Simulation summary

- cobalt(II) selenide (CoSe) [P$\bar{3}$m1]: r²SCAN+rVV10 shifted to the HSE06 gap refractive index at long wavelengths 3.17, electronic permittivity 10.1, refractive index at 589 nm 4.58, birefringence at long wavelengths 0.694, birefringence at 589 nm 2.095, onset of direct absorption at 1 per μm 2.05 eV
- ScPaTiO6 [P-31c]: r²SCAN shifted to the HSE06 gap refractive index at long wavelengths 2.18, electronic permittivity 4.77, refractive index at 589 nm 2.25, birefringence at long wavelengths 0.039, birefringence at 589 nm 0.040, Abbe number 25
- CCPS (CuCrP$_2$S$_6$) [P2$_1$/c]: r²SCAN+rVV10 shifted to the HSE06 gap refractive index at long wavelengths 2.67, electronic permittivity 7.13, refractive index at 589 nm 2.96, birefringence at long wavelengths 0.438, birefringence at 589 nm 0.584, onset of direct absorption at 1 per μm 2.37 eV
- Cs2CoF4 [I4/mmm]: r²SCAN+U shifted to the HSE06 gap refractive index at long wavelengths 1.56, electronic permittivity 2.44, refractive index at 589 nm 1.57, birefringence at long wavelengths 0.003, birefringence at 589 nm 0.003, Abbe number 75
- CsGeNbS5 [P-1]: r²SCAN+rVV10 shifted to the HSE06 gap refractive index at long wavelengths 2.66, electronic permittivity 7.09, refractive index at 589 nm 2.89, birefringence at long wavelengths 0.704, birefringence at 589 nm 0.690, onset of direct absorption at 1 per μm 1.64 eV
- Sr(IO$_3$)$_2$·H$_2$O [C2/c]: r²SCAN shifted to the HSE06 gap refractive index at long wavelengths 1.87, electronic permittivity 3.49, refractive index at 589 nm 1.91, birefringence at long wavelengths 0.122, birefringence at 589 nm 0.134, Abbe number 31
- BaSn$_2$S$_3$ [C2/c]: r²SCAN+rVV10 shifted to the HSE06 gap refractive index at long wavelengths 2.93, electronic permittivity 8.57, refractive index at 589 nm 3.60, birefringence at long wavelengths 0.298, birefringence at 589 nm 0.566, onset of direct absorption at 1 per μm 1.74 eV
- Sr$_2$Fe$_2$(PO$_4$)$_3$F$_2$ [P$\bar{1}$]: r²SCAN+U shifted to the HSE06 gap refractive index at long wavelengths 2.75, electronic permittivity 7.55, refractive index at 589 nm 1.43, birefringence at long wavelengths 1.406, birefringence at 589 nm 0.639, onset of direct absorption at 1 per μm 0.75 eV